Simulation summary

Within r2SCAN+rVV10, AuInTe2 (I-42m) is found to have a calculated minimum direct energy gap of 1.47 eV.
K3BP2 (C2/c) was studied in hybrid DFT (HSE06), where its calculated minimum direct energy gap equals 2.60 eV.
Within DFT (r2SCAN), MgTeO4 (Cmmm) is found to have an electron DOS mass of 0.34 m_0, an effective electron mass mn* in the direction of lowest mass of 0.27 m_0, a maximum directional electron effective mass of 0.51 m_0, an energy separation to the next conduction band at the CBM of 2.63 eV, a hole DOS mass of 1.65 m_0 and a smallest principal effective mass of holes of 1.24 m_0.
cubic perovskite caesium cadmium fluoride (Pm-3m) was studied in PET-OMat-S (machine-learned potential), where its average volume per atom equals 19.0 Å³/atom.
Pt5InP (P4/mmm) was studied in DFT (r2SCAN), where its E_hull (compound itself excluded from the hull) equals -26 meV per atom and its electronic density of states at the Fermi level N(EF) equals 0.18 per eV per atom.
Ba2P2S6 (P21/c) was studied in r2SCAN+rVV10, where its mass density equals 3.44 g/cc, its E_hull (compound itself excluded from the hull) equals -65 meV per atom and its cohesive energy equals 4.40 eV per atom.
K3(CO3)F (R-3c) was studied in DFT (r2SCAN), where its calculated bandgap energy equals 4.68 eV.
gallium-doped Ge–35% Si alloy grown at 900 °C with a dopant concentration of 10^20.18 cm⁻³ was studied in VASP (PBEsol), where its log₁₀ of the valence-band hole concentration in cm⁻³ equals 20.18, its acceptor level EA equals 0.0178 eV, its log10 of the solubility limit in cm⁻³ equals 20.81 and its supersaturation of the dopant equals -0.384 eV.
Within DFT (r2SCAN), LaPtGe (I4_1md) is found to have a resistivity ρ at 300 K of 120.3 μΩ-cm.
Hg2IBr (I4mm) was studied in r2SCAN+D4, where its mass density equals 7.51 g/cc and its E_hull (compound itself excluded from the hull) equals 4 meV per atom.
Within DFT (r2SCAN), Pb2TmSbO6 (R-3) is found to have a static relative permittivity of 107.3.
AgMg2F7 (P-1) was studied in DFT (r2SCAN), where its calculated bandgap energy equals 1.93 eV.
SrAlB4 (P6/mmm) was studied in DFT (r2SCAN), where its E_f equals -0.03 eV per atom.
Within PBE+U, Sr2Ni2Zn5F18 (P-1) is found to have a largest single-site spin moment (m_max) of 1.840 μB.
Within DFT (r2SCAN), stannite Cu2HgSnSe4 is found to have a mass density of 6.41 g/cc, an E_hull (compound itself excluded from the hull) of -2 meV per atom, a cohesive energy of 3.04 eV per atom and an electronic density of states at the Fermi level N(EF) of 0.01 per eV per atom. In experiments on Cu2HgSnSe4 (I-42m), the density is 6.47 g/cm³ (tetragonal).
TaMoC2 (P-6m2) was studied in DFT-PBEsol, where its calculated bandgap energy equals 0.00 eV.
NpOCl4 (I4/m) was studied in r2SCAN+rVV10, where its total magnetic moment per atom equals 0.00 μB per atom.
Zr6RuTe2 (P-62m) was studied in r2SCAN+rVV10, from the optical spectrum, where its free-carrier plasma frequency ωp equals 3.55 eV.
Cu3Cd4Ga (I4/mcm) was studied in DFT (r2SCAN), where its total magnetic moment per atom equals 0.00 μB per atom.
ScAlP2 (P-4m2) was studied in PET-MAD-S 1.6 (machine-learned potential), where its G_VRH equals 17.07 GPa, its Hill-averaged Young's modulus equals 47.62 GPa, its elastic stiffness constant C11 equals 120.9 GPa, its elastic stiffness constant C12 equals 36.63 GPa, its elastic stiffness constant C13 equals 62.32 GPa and its elastic stiffness constant C33 equals 118.5 GPa.
hexagonal trisodium phosphide (P6_3/mmc) (ε_biax = -1% in the (0001) plane) was studied in HSE06@PBE, where its calculated bandgap energy equals 1.19 eV.
NbCuBe (Imma) was studied in DFT (r2SCAN), where its mass density equals 7.29 g/cc, its E_hull (compound itself excluded from the hull) equals 42 meV per atom, its cohesive energy equals 4.81 eV per atom and its electronic density of states at the Fermi level N(EF) equals 0.54 per eV per atom.
cubic tantalum(IV) carbide (at 12 gigapascals) was studied in DFT (r2SCAN) (remark: without LO-TO splitting), where its ω_max(Γ) equals 576 cm⁻¹.
Tl3SbS3 (R3m) was studied in DFT-PBE, where its calculated minimum direct energy gap equals 1.63 eV.